Crystal & Space group & System & Functional & Formation energy [eV] \\
\hline
Y2VIr3 & R-3m & neutral Y-on-Ir antisite, 24-atom cell, from the pure elements & SevenNet-0 (machine-learned potential) & 2.59 \\